Computed values

With PBEsol+DMFT, we obtain for Co$_8$Ni$_3$ in C2/m, #12 an electronic heat capacity coefficient γ of 205.6 mJ/(mol K²).

Calculations on vanadium sesquioxide (V2O3) in C2/m, #12 with PBEsol+DMFT yield an electronic heat capacity coefficient γ of 51.70 mJ/(mol K²).

With PBEsol+DMFT, we obtain for niobium monosulfide (NbS) in P$\bar{6}$m2, #187 (-1% (10$\bar{1}$0) biaxial strain) an electronic heat capacity coefficient γ of 3.598 mJ/(mol K²).

With PBEsol+DMFT, we obtain for L21 TaCo$_2$Al (+1% equibiaxial strain in (001), other strain components zero) an electronic heat capacity coefficient γ of 20.996 mJ/(mol K²).

With PBEsol+DMFT, we obtain for MgSc$_2$Pd$_3$ in P4/mmm, #123 (+1.2% axial strain in the [110] direction) an electronic heat capacity coefficient γ of 7.098 mJ/(mol K²).

With PBEsol+DMFT, we obtain for vanadium monoxide (VO) in P4/nmm, #129 ([100]–[001] shear strain: +1.5%) an electronic heat capacity coefficient γ of 5.628 mJ/(mol K²).

With PBEsol+DMFT, we obtain for Ta$_3$Mo$_3$Sb$_2$ in R32, #155 an electronic heat capacity coefficient γ of 10.632 mJ/(mol K²).

With PBEsol+DMFT, we obtain for SrScNiAs$_2$ in I$\bar{4}$m2, #119 an electronic heat capacity coefficient γ of 13.940 mJ/(mol K²).